Computed values

According to r2SCAN, Zr5Pb2B8 in No. 164 has a magnetic moment of 0.00 μB per atom.
According to r2SCAN, LiReO4 in P-1 has a second-order elastic constant C24 of 0.3 GPa, a second-order elastic constant C25 of -0.6 GPa, a second-order elastic constant C26 of 1.9 GPa, a second-order elastic constant C34 of 3.8 GPa, a second-order elastic constant C35 of -1.5 GPa and a second-order elastic constant C36 of 1.1 GPa.
According to DD-RSH-CAM, a S vacancy in SrAgSF in No. 129 (remark: further charges may be stable; The perfect crystal gains by a distortion that a defect or a carrier set off in another calculation, so it is probably unstable at 0 K, and these numbers are for the undistorted form) has a charge-state transition level (+/2+) referenced to the VBM of 1.44 eV, a charge-state transition level (+/2+) under the CBM of 1.69 eV, a charge-state transition level (0/+) referenced to the VBM of 1.51 eV and a charge-state transition level (0/+) under the CBM of 1.61 eV.
At the r2SCAN level, YbPdPb (10-10) in No. 189 (thickness t = 13.5 Å) shows a mean NN distance of 2.884 Å, a distance between the top and bottom atomic planes of the slab of 11.90 Å and a minimum interatomic distance of 2.813 Å.
According to r2SCAN, Ta2MnCo9 in No. 123 has a calculated density of 11 g/cc.
At the PBEsol level, Ta3Re4Al (104) in No. 139 shows a WF of 4.36 eV.
According to PBEsol, Rb2PbGeBr6 in No. 148 (at a pressure of 3 GPa) has a V/N of 31.4 Å3/atom.
According to r²SCAN+rVV10, BaPd2SnBi in P21/m has a G-modulus of 16.7 GPa, a Young's modulus of elasticity of 46.7 GPa, a lateral contraction ratio ν of 0.40, a calculated density of 8.97 g/cc, an incompressibility K of 75.5 GPa and a Ranganathan–Ostoja-Starzewski anisotropy index of 5.0.
According to r²SCAN+rVV10, Cs2AgNdBr6 (210) in No. 225 (remark: perhaps lowered by a distortion) has a surface energy of 0.31 J m-2.
According to r2SCAN, the (100) surface of BaZn2Bi2 in I4/mmm (7.5 Å film) has a WF of 3.52 eV.
According to r2SCAN, Hf2CuGe in No. 11 has a Cu–Ge nearest-neighbor distance of 2.42 Å and a Hf–Cu nearest-neighbor distance of 2.72 Å.
According to HSE06, a neutral Te-on-Ga antisite defect (next to 1 In, 1 Se and 2 Te) in a sheet of In6Ga2TeSe7 (32-site supercell) has a VBM depth below vacuum of 5.90 eV.
At the r2SCAN level, C on O's site next to N on O's site in beta-Ga2O3 in C2/m (remark: C_O–N_O(+4) may not be converged; the host may rearrange around C_O–N_O(+4)) shows a complex binding energy (C_O⁴⁺ + N_O⁰ -> (C_O–N_O)⁴⁺, positive if bound) of 1.00 eV.
According to r2SCAN, YCo2B2 in No. 139 has a one-dimensional r.m.s. amplitude of vibration of yttrium atoms at 0 K of 0.036 Å, a one-dimensional r.m.s. amplitude of vibration of cobalt atoms at 0 K of 0.035 Å and a one-dimensional r.m.s. amplitude of vibration of boron atoms at 0 K of 0.058 Å.
According to r²SCAN+U, AgNi(SO4)2 in No. 2 has a magnetic moment of 0.00 μB per atom.
According to HSE06, a random alloy of In1.792Ga0.208O3 in R-3c has a calculated band gap with SOC of 2.78 eV, a calculated minimum direct band gap of 2.89 eV and a calculated band gap bowing parameter of 1.65 eV.
According to r²SCAN+rVV10 shifted to the HSE06 gap, C26H16CuN4O4 in P-1 has a refractive index for 589 nm light polarised at an angle of 38° to the a-axis of 1.67, a RI at 589 nm (vibration direction 12° from b) of 1.77 and an index of refraction at 589 nm for light polarized 45° from the c-axis of 2.03.
At the r²SCAN+rVV10 with HSE06 band edges level, interstitial H in K2Au2SnS4 in P-1 (remark: further charges may be stable) shows a charge-state transition level (-/+) referenced to the VBM of 1.73 eV and a charge-state transition level (-/+) under the CBM of 0.94 eV.
At the r²SCAN+rVV10 level, InGeS3 in No. 12 (at T = 600 K) shows a lattice thermal conductivity κl in the b direction of 2.7 W/m·K.
At the r2SCAN level, Rh4Sn3Te in No. 6 shows a lightness (L*) of 77, a CIELAB a* (+ red, − green) of 1, a CIE b* of 4 and a C*ab of 4.
At the r²SCAN+D3(BJ) level, a Se-on-Cl substitution in SrH12O6Cl2 in No. 150 (1 in every 4 substituted) shows a net spin magnetic moment per cell of 1 μB and a largest single-site spin moment (m_max) of 0.505 μB.
According to HSE06, K2Mn3V2O8(CO3) in No. 176 has a calculated bandgap energy of 3.34 eV.
According to HSE06, Sr2Mg2SiGe in P4mm (-2.25% uniaxial strain along [110], other dimensions held) (remark: without LO-TO splitting) has a maximum zone-center phonon frequency (no LO-TO splitting) of 306 cm⁻¹.
At the r²SCAN+U level, Ba3MgMo2O9 in No. 5 shows a Mo–O nearest-neighbor distance of 1.88 Å, a Mg–O nearest-neighbor distance of 2.07 Å and a Ba–O nearest-neighbor distance of 2.81 Å.